HSE06 gives CaPtGaAl2 in I4mm a compression modulus of 84 GPa.